Hf2Sc3Si4 (P41212) / DFT (r2SCAN) / total DOS at the Fermi energy calculated with SOC: 0.61 per eV per atom / atomization energy per atom with SOC: 5.57 eV/atom
Ir2V5Nb (P-4m2) / DFT (r2SCAN) / total DOS at the Fermi energy calculated with SOC: 0.51 per eV per atom / atomization energy per atom with SOC: 5.81 eV/atom
Al8Hf3Sc (R3m) / DFT (r2SCAN) / total DOS at the Fermi energy calculated with SOC: 0.36 per eV per atom / atomization energy per atom with SOC: 4.75 eV/atom
Hf4N3 (C2/m) / DFT (r2SCAN) / total DOS at the Fermi energy calculated with SOC: 0.38 per eV per atom / atomization energy per atom with SOC: 7.13 eV/atom
InWRh2 (P4/mmm) / DFT (r2SCAN) / total DOS at the Fermi energy calculated with SOC: 0.49 per eV per atom
Pt5FeTi4 (P4/mmm) / DFT (r2SCAN) / total DOS at the Fermi energy calculated with SOC: 0.82 per eV per atom / atomization energy per atom with SOC: 5.70 eV/atom
ZnPtLa (P-6m2) / DFT (r2SCAN) / total DOS at the Fermi energy calculated with SOC: 0.64 per eV per atom / atomization energy per atom with SOC: 4.41 eV/atom
Nb4AuAlC2 (P-6m2) / DFT (r2SCAN) / total DOS at the Fermi energy calculated with SOC: 0.37 per eV per atom
MnTi4Hf (C2/m) / DFT (r2SCAN) / total DOS at the Fermi energy calculated with SOC: 0.71 per eV per atom / atomization energy per atom with SOC: 4.66 eV/atom
Ga8Cu4Yb (I4/mmm) / DFT (r2SCAN) / total DOS at the Fermi energy calculated with SOC: 0.34 per eV per atom
Mg2Pd5Sb2 (P4/mmm) / DFT (r2SCAN) / total DOS at the Fermi energy calculated with SOC: 0.35 per eV per atom
Ti10Sn6Sb (P-31m) / DFT (r2SCAN) / total DOS at the Fermi energy calculated with SOC: 0.56 per eV per atom
MnTa2 (I4/mmm) / DFT (r2SCAN) / total DOS at the Fermi energy calculated with SOC: 0.34 per eV per atom / atomization energy per atom with SOC: 6.17 eV/atom
TcPa4Te2Se (P2/m) / r2SCAN+rVV10 / total DOS at the Fermi energy calculated with SOC: 1.46 per eV per atom
Ag4USe5 (I4/m) / DFT (r2SCAN) / total DOS at the Fermi energy calculated with SOC: 0.32 per eV per atom
AuPd5La8 (I-4) / DFT (r2SCAN) / total DOS at the Fermi energy calculated with SOC: 1.02 per eV per atom
Ca3Bi4 (Cmcm) / r2SCAN+rVV10 / total DOS at the Fermi energy calculated with SOC: 0.42 per eV per atom
Ir3U2Si5 (Ibam) / DFT (r2SCAN) / total DOS at the Fermi energy calculated with SOC: 0.64 per eV per atom
Rb3PaPu2Te6 (C2/m) / r2SCAN+rVV10 / total DOS at the Fermi energy calculated with SOC: 0.84 per eV per atom
Sn7NiLa3 (Amm2) / DFT (r2SCAN) / total DOS at the Fermi energy calculated with SOC: 0.41 per eV per atom
HfCr2TlO8 (P2/c) / r2SCAN+U / total DOS at the Fermi energy calculated with SOC: 0.08 per eV per atom
BiIn2Sr (P4/mmm) / r2SCAN+rVV10 / total DOS at the Fermi energy calculated with SOC: 0.43 per eV per atom
Bi5SnCa8 (I-4) / r2SCAN+rVV10 / total DOS at the Fermi energy calculated with SOC: 0.49 per eV per atom
AlIr2NbSr (I-4m2) / DFT (r2SCAN) / total DOS at the Fermi energy calculated with SOC: 0.68 per eV per atom